First-principles data

DFT-PBEsol gives AlGaMg₁₄ (Amm2, No. 38) a unit cell volume of 687.9 Å³, a number of formula units Z of 2 and a volume per atom of 21.50 Å³.

HSE12s predicts that V3WSi2 (Fmm2) has a unit cell volume of 317.5 Å³ and a number of formula units Z of 4.

DFT-PBE gives Ga₃Ir₂La₂Sb₃ (Cm, No. 8) a unit cell volume of 465.8 Å³ and a number of formula units Z of 2.

HISS predicts that Hf₅Hg (P4/mmm, No. 123) has a unit cell volume (6 atoms) of 134.0 Å³ and a volume per atom of 22.33 Å³.

HISS gives CoFe₂Mn (I4/mmm, No. 139) (remark: doubtful: it relaxed to a cell whose proportions differ from the given one's by over 8%) a unit cell volume (8 atoms) of 109.5 Å³.

PET-OMat-S (machine-learned potential) gives Ga₃P₂Sb (Imm2, No. 44) a unit cell volume of 282.9 Å³, a number of formula units Z of 2 and a volume per atom of 23.58 Å³.

DFT-PBE predicts that Al₂C₂HfTi₃ (P3m1, No. 156) has a unit cell volume of 117.7 Å³ and a number of formula units Z of 1.

BEEF-vdW predicts that NZP-type O₁₂P₃RbTi₂ has a unit cell volume (hexagonal axes, Z = 6) of 1467 Å³.

PBE+U gives BaGe₂MnO₇ (Cmcm, No. 63) a unit cell volume (44 atoms) of 660.0 Å³.

DFT-r2SCAN gives SeZn (P6₃mc, No. 186) a unit cell volume (20 atoms) of 454.8 Å³.

DFT-PBEsol gives CaMgF4 (P4/mmm) a unit cell volume of 69.68 Å³ and a number of formula units Z of 1.

BEEF-vdW gives LaAg2Ga2 (I4/mmm) a unit cell volume (Z = 2) of 220.2 Å³ and a volume per atom of 22.02 Å³.

DFT-r2SCAN predicts that Br₃SbSr₃ (Pm-3m, No. 221) has a unit cell volume of 266.4 Å³ and a number of atoms in the cell of 7.

RPBE gives Al₂Cu (P4/mmm, No. 123) a unit cell volume of 50.36 Å³, a number of atoms in the cell of 3 and a volume per atom of 16.79 Å³.

Stillinger-Weber (force field) gives ordered ZnSe₀.₅Te₀.₅ (P-4m2, No. 115) a unit cell volume of 102.6 Å³ and a number of atoms in the cell of 4.

MACE-MPA-0 (machine-learned potential) gives VMo2Si3C6 (P3m1) a unit cell volume of 134.9 Å³ and a number of formula units Z of 1.

DFT-HSE06 predicts that cubic Cl₃MnTl has a unit cell volume (5 atoms) of 128.9 Å³.

PET-OMat-S (machine-learned potential) gives Ga2TeS (P4/mmm) a unit cell volume of 90.31 Å³ and a number of atoms in the cell of 4.

DFT-r2SCAN gives Co₂ScSn (P6₃/mmc, No. 194) a unit cell volume of 125.4 Å³, a number of formula units Z of 2 and a volume per atom of 15.68 Å³.

DFT-PBEsol predicts that LaNbO₈TaY (P2, No. 3) has a unit cell volume of 153.6 Å³ and a number of atoms in the cell of 12.

PBE+U predicts that MoNi₅O₈ (C2/m, No. 12) has a unit cell volume (56 atoms) of 604.2 Å³ and a volume per atom of 10.79 Å³.

DFT-r2SCAN gives CsMg₃PTe₂ (P4₂/mmc, No. 131) a unit cell volume of 464.2 Å³ and a number of atoms in the cell of 14.

DFT-r2SCAN predicts that BaO₃Sn₂ (Imma, No. 74) has a unit cell volume of 516.2 Å³ and a number of formula units Z of 4.

MACE-MPA-0 (machine-learned potential) predicts that MgNi₂O₃ (C2/m, No. 12) has a unit cell volume (24 atoms) of 232.2 Å³.

DFT-HSE06 gives PSiTe₂Y₄ (P2/m, No. 10) a unit cell volume of 211.5 Å³ and a number of formula units Z of 1.

DFT (LDA) predicts that 2H-GeSi has a unit cell volume of 82.28 Å³, a number of formula units Z of 2 and a volume per atom of 20.57 Å³.

r2SCAN+rVV10 predicts that Cl₄IrK (C2/c, No. 15) has a unit cell volume (24 atoms) of 688.6 Å³.

PET-OMat-S (machine-learned potential) gives Si₄Sn (Imm2, No. 44) a unit cell volume of 460.3 Å³, a number of formula units Z of 4 and a volume per atom of 23.02 Å³.

DFT-PBEsol predicts that CuIn₂Ni₂ (P3m1, No. 156) has a unit cell volume of 77.97 Å³, a number of formula units Z of 1 and a volume per atom of 15.59 Å³.

DFT-r2SCAN gives NbO₆Ra₂Sc (R-3m, No. 166) a unit cell volume (hexagonal axes) of 877.8 Å³ and a number of atoms in the cell of 60.

DFT-r2SCAN predicts that Ti3CN2 (C2/m) has a unit cell volume of 232.6 Å³, a number of formula units Z of 4 and a volume per atom of 9.690 Å³.

GFN1-xTB (tight binding) gives B3 BeTe a unit cell volume (Z = 4) of 171.4 Å³ and a volume per atom of 21.42 Å³.